formula  symmetry  case  functional  remark  result
Cd2 Pb3 S5  I4/mmm  (100) in-plane biaxial strain of +1.5%, no out-of-plane cell relaxation  DFT-LDA  -  calculated bandgap energy 0.37 eV
cubic PdCu₃(100) contact to orthorhombic BiGaO₃(001)  -  -  r2SCAN+rVV10 with HSE06 band edges  this method failed a lab check: a barrier's change between two metals on one substrate  barrier height Φ_Bn 0.42 eV; barrier height Φ_Bp 2.52 eV
Hg2 Se3 Te1 Zn2  C2  -  HSE06 hybrid DFT  -  calculated direct band gap 0.949 eV; harmonic mean of the directional hole effective masses 0.171 mₑ
Au1 Li3 S2  Ibam  -  HSE06 hybrid DFT  -  calculated smallest direct gap 2.80 eV; density 4.56 g/cm^3; decomposition energy ΔE_d (compound minus competing phases) -6 meV atom⁻¹